DFT results

La38As31Te10 in C2/m was studied in r2SCAN+rVV10, where its total magnetic moment equals 0.00 μB/formula unit.
NaCa$_{2}$HSiO$_{4}$ in P2$_{1}$ was studied in DFT-r2SCAN, where its total magnetic moment per formula unit equals 0.00 μB.
thallium magnesium neptunium selenide (Tl$_{3}$Mg$_{2}$NpSe$_{6}$) in C2/m was studied in r2SCAN+rVV10, where its total moment μ$_{tot}$ equals 0.00 μB per formula unit.
rhenium phosphide (ReP$_{3}$) in Pnma was studied in DFT-r2SCAN, where its total spin moment equals 0.00 μB per formula unit.
Within DFT-r2SCAN, lithium cobalt manganese oxide (Li$_{3}$Co$_{4}$MnO$_{8}$) in P$\bar{1}$ (remark: the magnetic order is undecided) is found to have a net moment per formula unit of 6.00 μB.
CsY18Au38 in P4/mmm was studied in DFT-r2SCAN, where its total magnetic moment equals 0.00 μB/formula unit.
uranium platinum aluminum silicide (UPt$_{2}$AlSi) in P4/nmm was studied in DFT-r2SCAN, where its net moment equals 0.00 μB/formula unit.
ScZrNiZn in F-43m was studied in DFT-r2SCAN, where its total moment μ$_{tot}$ equals 0.00 μB per formula unit.
Within DFT-r2SCAN, bismuth scandium sulfide (BiScS$_{3}$) in R3c is found to have a net magnetic moment of 0.00 μB/formula unit.
Within DFT-r2SCAN, cubic Cs4NaPu3O12 in No. 229 is found to have a net moment of 3.0 μB/formula unit.
Within r2SCAN+rVV10, lead cadmium sulfide (PbCd$_{2}$S$_{3}$) in P$\bar{3}$m1 is found to have a total magnetic moment of 0.00 μB/formula unit.
Within DFT-r2SCAN, copper silicide (Cu$_{4}$Si$_{3}$) in P$\bar{3}$m1 is found to have a total magnetic moment per formula unit of 0.00 μB.
C$_{16}$H$_{30}$NiO$_{6}$ in P$\bar{1}$ was studied in r2SCAN+rVV10, where its total spin moment equals 2.00 μB/formula unit.
cubic perovskite rubidium magnesium chloride was studied in r2SCAN+rVV10, where its magnetic moment equals 0.00 μB per formula unit.
Within DFT-r2SCAN, BaGa$_{2}$GeTe$_{5}$ in I$\bar{4}$ is found to have a net magnetic moment of 0.00 μB per formula unit.
Within DFT-PBEsol, CoNiAl$_{2}$ intermetallic in Fm$\bar{3}$m is found to have a total spin moment of 0.32 μB per formula unit.